DFT results

With HSE06 hybrid DFT, we obtain for Bi4B6O15 (C2/c) a computed least direct gap of 4.66 eV, a computed band gap with spin-orbit coupling of 4.02 eV and a computed least direct gap with spin-orbit coupling of 4.05 eV.

With r2SCAN + SOC, we obtain for BaB5O7F3 (Cmc21) a valence spin splitting of 0.00 meV and a conduction spin splitting of 0.00 meV.

With a search for hops corrected in HSE06 (with a learned potential, which alone relaxed some or all structures), we obtain for LuSiBO5 (P21/c) (ion: Cu, by: interstitial, directions: 1) a migration barrier for interstitial Cu along the easiest path, by HSE06 of 3.74 eV.

With r2SCAN meta-GGA, we obtain for CrPd12Bi3 (P4/mmm) a formation energy of -0.21 eV/atom.

With SOGGA, we obtain for a Sb atom occupying a Bi lattice site in Cs4Au2AsBi (Amm2) (1 in 4) a computed widest gap near the Fermi level of 0.832 eV and a computed gap between filled and empty levels of 0.832 eV.

With r2SCAN meta-GGA, we obtain for Ca3Si4P6 (P21/m) a computed least direct gap of 0.72 eV.

Calculations on a Ti self-interstitial in SrTiO3 (P4mm) with DD-RSH-CAM (remark: By its imaginary polar vibration the perfect crystal would distort at 0 K, and these numbers are for the undistorted form) yield a transition level above valence band (+4/+3) of 2.65 eV and a transition level below conduction band (+4/+3) of 1.67 eV.

With HSE03, we obtain for La2SbS (C2/m) a computed band gap of 0.00 eV.